LiPd2Pt [Cmmm] was studied in r2SCAN, where its unit cell volume equals 114.5 Å³ and its number of atoms in the cell equals 8.

Within HSE06, RbCd(NO2)3 [R3] is found to have a cell volume (hexagonal axes, Z = 3) of 479.5 Å³ and a volume per atom of 14.53 Å³.

La9Ni2Sb3As6 [P-3m1] was studied in r2SCAN, where its unit cell volume equals 569.8 Å³ and its number of formula units Z equals 1.

Within PBEsol, RhCuAl4 [I422] is found to have a unit cell volume (Z = 2) of 179.6 Å³ and a volume per atom of 14.97 Å³.